## orthorhombic SnY₂Zn₂ (space group #65)
r²SCAN results
resistivity times mean free path along worst axis: 24.6 ×10⁻¹⁶ Ω m²

## hexagonal AlC₂SeZr₄ (space group #187)
r²SCAN results
resistivity times mean free path along worst axis: 66.4 ×10⁻¹⁶ Ω m²

## La2Pt4Zn3Ga (space group P-4m2)
r²SCAN results
resistivity times mean free path along worst axis: 25.2 ×10⁻¹⁶ Ω m²

## tetragonal MgPdScZr (space group #99)
r²SCAN results
resistivity times mean free path along worst axis: 14.9 ×10⁻¹⁶ Ω m²

## tetragonal Ga₂Ti₂W (space group #127)
r²SCAN results
resistivity times mean free path along worst axis: 16.1 ×10⁻¹⁶ Ω m²

## orthorhombic La₅SbSe₄ (space group #71)
r2SCAN+rVV10 results
resistivity times mean free path along worst axis: 22.4 ×10⁻¹⁶ Ω m²

## orthorhombic As₂Ca₂Ni (space group #36)
r²SCAN results
resistivity times mean free path along worst axis: 813 ×10⁻¹⁶ Ω m²

## CaLa6Mg2 (space group C2/m)
r²SCAN results
resistivity times mean free path along worst axis: 40.6 ×10⁻¹⁶ Ω m²
spin polarisation of current: 10 %

## orthorhombic Au₅Cu₆Zn (space group #71)
r²SCAN results
resistivity times mean free path along worst axis: 9.76 ×10⁻¹⁶ Ω m²

## Fe3GeC (space group Cmcm)
r²SCAN results
resistivity times mean free path along worst axis: 87.5 ×10⁻¹⁶ Ω m²

## orthorhombic Al₄Ga₄Y₃ (space group #71)
r²SCAN results
resistivity times mean free path along worst axis: 25.3 ×10⁻¹⁶ Ω m²

## trigonal Ba₆PdPt₂ (space group #162)
r2SCAN+rVV10 results
resistivity times mean free path along worst axis: 42.0 ×10⁻¹⁶ Ω m²

## orthorhombic Au₃Ca₂Pd₃ (space group #47)
r²SCAN results
resistivity times mean free path along worst axis: 25.3 ×10⁻¹⁶ Ω m²

## hexagonal Lu₂Zn₁₇ (space group #194)
r²SCAN results
resistivity times mean free path along worst axis: 20.4 ×10⁻¹⁶ Ω m²

## tetragonal CaNi₂Sn₂ (space group #139)
r²SCAN results
resistivity times mean free path along worst axis: 12.7 ×10⁻¹⁶ Ω m²

## tetragonal Fe₂TaY (space group #123)
r²SCAN results
resistivity times mean free path along worst axis: 20.2 ×10⁻¹⁶ Ω m²
spin polarisation of current: 49 %

## monoclinic Co₂Ni₅Pd₂ (space group #12)
r²SCAN results
resistivity times mean free path along worst axis: 9.16 ×10⁻¹⁶ Ω m²
spin polarisation of current: 50 %

## Zr2PdPt (space group Pmn21)
r²SCAN results
resistivity times mean free path along worst axis: 23.5 ×10⁻¹⁶ Ω m²

## orthorhombic Bi₂Rh₂Sc₇ (space group #44)
r²SCAN results
resistivity times mean free path along worst axis: 151 ×10⁻¹⁶ Ω m²

## tetragonal AlMoPd₆ (space group #123)
r²SCAN results
resistivity times mean free path along worst axis: 48.6 ×10⁻¹⁶ Ω m²

## AuGaBi3 (space group Ima2)
r2SCAN+rVV10 results
resistivity times mean free path along worst axis: 45.2 ×10⁻¹⁶ Ω m²

## tetragonal GdNi₄P₂ (space group #136)
r²SCAN results
resistivity times mean free path along worst axis: 19.3 ×10⁻¹⁶ Ω m²

## ScVGe (space group P4/nmm)
r²SCAN results
resistivity times mean free path along worst axis: 32.5 ×10⁻¹⁶ Ω m²
spin polarisation of current: 30 %

## tetragonal AuHfMoTi (space group #99)
r²SCAN results
resistivity times mean free path along worst axis: 11.9 ×10⁻¹⁶ Ω m²

## rhombohedral AsIn₂Se (space group #166)
r²SCAN results
resistivity times mean free path along worst axis: 20.8 ×10⁻¹⁶ Ω m²

## ScMg2In (space group Amm2)
r²SCAN results
resistivity times mean free path along worst axis: 22.2 ×10⁻¹⁶ Ω m²

## YRhAg (space group P63/mmc)
r²SCAN results
resistivity times mean free path along worst axis: 16.9 ×10⁻¹⁶ Ω m²

## LaCu2Ga (space group R-3m)
r²SCAN results
resistivity times mean free path along worst axis: 17.4 ×10⁻¹⁶ Ω m²

## monoclinic Fe₄GaV (space group #12)
r²SCAN results
resistivity times mean free path along worst axis: 17.3 ×10⁻¹⁶ Ω m²
spin polarisation of current: 55 %

## Ga3Al11 (space group Immm)
r²SCAN results
resistivity times mean free path along worst axis: 13.1 ×10⁻¹⁶ Ω m²

## hexagonal Ga₃Mg₄ (space group #176)
r²SCAN results
resistivity times mean free path along worst axis: 13.9 ×10⁻¹⁶ Ω m²

## monoclinic Au₃PtSr₆ (space group #14)
r²SCAN results
resistivity times mean free path along worst axis: 50.0 ×10⁻¹⁶ Ω m²